According to PBEsol+SOC, antifluorite diiridium phosphide has a free-carrier plasma frequency of 7.2 eV, an rms electron speed at E$_{F}$ of 0.86 ×10⁶ m/s, a logarithmic average phonon frequency ω$_{log}$ of 16 meV, a ħω̄_2 of 24 meV, a product λ⟨ω²⟩ of electron-phonon coupling strength and mean-square phonon energy of 170 meV² and a λ-weighted median phonon energy of 17 meV.

At the r²SCAN level, indium triphosphide (R-3m) shows a free-carrier plasma frequency of 1.7 eV, an rms electron speed at E$_{F}$ of 0.47 ×10⁶ m/s, a logarithmic average phonon frequency ω$_{log}$ of 17 meV, a ħω̄_2 of 26 meV, a product λ⟨ω²⟩ of electron-phonon coupling strength and mean-square phonon energy of 110 meV² and a λ-weighted median phonon energy of 19 meV.

According to r²SCAN, B19 IrW has a free-carrier plasma frequency of 6.7 eV, an rms electron speed at E$_{F}$ of 0.65 ×10⁶ m/s, a DOS at E$_{F}$ summed over both spin channels of 0.60 per eV per atom, an EPC constant λ of 0.50, a λ$_{tr}$ of 0.49 and a phonon energy at which the cumulative transport electron-phonon coupling reaches half its total of 18 meV.

At the r²SCAN level, RhHoGe$_{2}$ (Immm) shows a free-carrier plasma frequency of 3.3 eV, an rms electron speed at E$_{F}$ of 0.57 ×10⁶ m/s, a DOS at E$_{F}$ summed over both spin channels of 0.24 per eV per atom, an EPC constant λ of 0.34, a λ$_{tr}$ of 0.35 and a phonon energy at which the cumulative transport electron-phonon coupling reaches half its total of 12 meV.

At the r²SCAN level, Sn$_{2}$Pr (Cmmm) shows a free-carrier plasma frequency of 4.4 eV, an rms electron speed at E$_{F}$ of 0.73 ×10⁶ m/s, a DOS at E$_{F}$ summed over both spin channels of 0.40 per eV per atom, an EPC constant λ of 0.47, a λ$_{tr}$ of 0.49 and a phonon energy at which the cumulative transport electron-phonon coupling reaches half its total of 9.4 meV.

According to r²SCAN, Ga$_{3}$RuScY$_{2}$Ge$_{2}$ (Amm2) has a free-carrier plasma frequency of 1.9 eV, an rms electron speed at E$_{F}$ of 0.33 ×10⁶ m/s, a logarithmic average phonon frequency ω$_{log}$ of 17 meV, a ħω̄_2 of 20 meV, a product λ⟨ω²⟩ of electron-phonon coupling strength and mean-square phonon energy of 87 meV² and a λ-weighted median phonon energy of 19 meV.

According to r²SCAN, Zn$_{2}$AuRh (P4/mmm) has a free-carrier plasma frequency of 4.8 eV, an rms electron speed at E$_{F}$ of 0.86 ×10⁶ m/s, a DOS at E$_{F}$ summed over both spin channels of 0.17 per eV per atom, an EPC constant λ of 0.16, a λ$_{tr}$ of 0.16 and a phonon energy at which the cumulative transport electron-phonon coupling reaches half its total of 12 meV.

At the r²SCAN level, fcc cerium metal shows a free-carrier plasma frequency of 4.6 eV, an rms electron speed at E$_{F}$ of 0.37 ×10⁶ m/s, a DOS at E$_{F}$ summed over both spin channels of 1.53 per eV per atom, an EPC constant λ of 0.25, a λ$_{tr}$ of 0.33 and a phonon energy at which the cumulative transport electron-phonon coupling reaches half its total of 10 meV.

At the GGA-PBEsol level, Rh$_{3}$GdC (Pm-3m) shows a Drude plasma frequency for carriers of each spin separately of 1.6 eV, a per-spin electronic density of states D(E$_{F}$) of 0.058 per eV per atom, a λ$_{e}$-ph (spin-up and spin-down carriers, each) of 0.15 and an electron–phonon transport coupling constant λ$_{tr}$ for carriers of either spin of 0.12.